Computed values

| crystal | symmetry | theory | remark | ΔH_f [eV/atom] |
|---|---|---|---|---|
| YHfAl | P4/nmm | HSE06 | - | -0.3 |
| zirconium tin carbide MAX phase | - | r2SCAN+rVV10 | - | -0.9 |
| MgAl2Se4 | Fd-3m | r2SCAN | - | -1.1 |
| Nb₁₂MoO₃₃ | P1 | r2SCAN | - | -2.8 |
| LaCaPO | R-3m | r2SCAN | - | -2.3 |
| NaInAs | C2/m | TM | doubtful: it includes the strain energy of another functional's geometry | -0.3 |
| YCoGa2 | Cmmm | r2SCAN | - | -0.5 |
| Ti₂Ta₄N₃ | Cm | r2SCAN | - | -1.2 |